| Crystal | Symmetry | Theory | Result |
|---|---|---|---|
| Na2TlOsBr8 | P2/m | r²SCAN+rVV10 | Os-projected spin moment magnitude from a calculation with spin-orbit coupling 0.67 μ_B |
| TlCrIrO6 | P312, No. 149 | DFT-r2SCAN | Cr-projected spin moment magnitude from a calculation with spin-orbit coupling 1.93 μ_B; Ir-projected spin moment magnitude from a calculation with spin-orbit coupling 0.79 μ_B; O-projected spin moment magnitude from a calculation with spin-orbit coupling 0.16 μ_B; net spin moment μS from a spin-orbit calculation 0.19 μB per formula unit |
| TlYCo2Cl8 | R-3 | r²SCAN+U+rVV10 | Co-projected spin moment magnitude from a calculation with spin-orbit coupling 2.55 μ_B |
| TlGdBeF6 | P21/m | DFT-r2SCAN | Gd-projected spin moment magnitude from a calculation with spin-orbit coupling 6.84 μ_B; net spin moment μS from a spin-orbit calculation 6.97 μB per formula unit |
| Rb2Pu2F7 | Cmmm, No. 65 | r²SCAN+U | Pu-projected spin moment magnitude from a calculation with spin-orbit coupling 4.65 μ_B; net spin moment μS from a spin-orbit calculation 10.71 μB per formula unit |
| Na4YPu3S8 | R-3m | DFT-r2SCAN | Pu-projected spin moment magnitude from a calculation with spin-orbit coupling 4.56 μ_B; net spin moment μS from a spin-orbit calculation 14.55 μB per formula unit |
| Tl3CrPu2Se6 | C2/m, No. 12 | r²SCAN+rVV10 | Cr-projected spin moment magnitude from a calculation with spin-orbit coupling 3.08 μ_B; Pu-projected spin moment magnitude from a calculation with spin-orbit coupling 4.60 μ_B; net spin moment μS from a spin-orbit calculation 12.69 μB per formula unit |
| AcCrO4 | I41/amd, No. 141 | r²SCAN+U | Cr-projected spin moment magnitude from a calculation with spin-orbit coupling 0.77 μ_B |
| HfCo4Al | F-43m, No. 216 | DFT-r2SCAN | Hf-projected spin moment magnitude from a calculation with spin-orbit coupling 0.27 μ_B; Co-projected spin moment magnitude from a calculation with spin-orbit coupling 1.55 μ_B; net spin moment μS from a spin-orbit calculation 5.34 μB per formula unit |
| K2BaNpO5 | Immm, No. 71 | r²SCAN+U | Np-projected spin moment magnitude from a calculation with spin-orbit coupling 0.96 μ_B |
| KTlUCl6 | P-31c, No. 163 | r²SCAN+U | U-projected spin moment magnitude from a calculation with spin-orbit coupling 1.77 μ_B; net spin moment μS from a spin-orbit calculation 1.90 μB per formula unit |
| HfFeRhIn | F-43m, No. 216 | DFT-r2SCAN | Fe-projected spin moment magnitude from a calculation with spin-orbit coupling 2.50 μ_B |
| PuNb2O8 | C2/m | DFT-r2SCAN | Pu-projected spin moment magnitude from a calculation with spin-orbit coupling 1.55 μ_B; net spin moment μS from a spin-orbit calculation 1.90 μB per formula unit |
| Ni3Pa(BO3)4 | C2, No. 5 | r²SCAN+U | Ni-projected spin moment magnitude from a calculation with spin-orbit coupling 1.62 μ_B; net spin moment μS from a spin-orbit calculation 4.99 μB per formula unit |
| Cs2NaCmAt6 | Fm-3m, No. 225 | r²SCAN+rVV10 | abs(ms) on Cm (SOC) 6.67 μ_B |
| HfTi2Ta | P4/mmm, No. 123 | DFT-r2SCAN | Ti-projected spin moment magnitude from a calculation with spin-orbit coupling 1.14 μ_B |
| CoOs(NH3)6(SCN)6 | P-1, No. 2 | r²SCAN+rVV10 | Os-projected spin moment magnitude from a calculation with spin-orbit coupling 0.49 μ_B; net spin moment μS from a spin-orbit calculation 0.93 μB per formula unit |
| Sr8GaSn2 | C2/m, No. 12 | DFT-r2SCAN | Ga-projected spin moment magnitude from a calculation with spin-orbit coupling 0.19 μ_B |
| BiMn(AsO4)2 | I-4m2, No. 119 | r²SCAN+U | Mn-projected spin moment magnitude from a calculation with spin-orbit coupling 4.27 μ_B; net spin moment μS from a spin-orbit calculation 4.64 μB per formula unit |
| Sr3Al2PuO9 | P-3m1, No. 164 | DFT-r2SCAN | Pu-projected spin moment magnitude from a calculation with spin-orbit coupling 0.00 μ_B |
| Li2Y2US6 | C2/m | DFT-r2SCAN | U-projected spin moment magnitude from a calculation with spin-orbit coupling 1.76 μ_B |
| Ni2Co2Te5 | P-1, No. 2 | DFT-r2SCAN | Co-projected spin moment magnitude from a calculation with spin-orbit coupling 1.25 μ_B |
| HfTiFe4 | F-43m, No. 216 | DFT-r2SCAN | Hf-projected spin moment magnitude from a calculation with spin-orbit coupling 0.51 μ_B; Ti-projected spin moment magnitude from a calculation with spin-orbit coupling 1.16 μ_B; Fe-projected spin moment magnitude from a calculation with spin-orbit coupling 2.48 μ_B; net spin moment μS from a spin-orbit calculation 7.08 μB per formula unit |
| NaCeMnWO6 | R3m, No. 160 | r²SCAN+U | Ce-projected spin moment magnitude from a calculation with spin-orbit coupling 0.95 μ_B; Mn-projected spin moment magnitude from a calculation with spin-orbit coupling 4.06 μ_B |